First-principles data

formula, space group, case, functional, energy of cleavage [J/m2]
ZnI2O6, P3, "sheet, 1 layer", SevenNet-l3i5+D3(BJ) (machine-learned potential), 0.76